First-principles data

According to PBEsol+DMFT, Mo2IrZn (space group P4/mmm) has a coefficient of the T-linear term in the electronic heat capacity of 9.100 mJ/(mol K²).
According to PBEsol+DMFT, Ti₄MnCo₃ (space group No. 123) has a coefficient of the T-linear term in the electronic heat capacity of 23.928 mJ/(mol K²).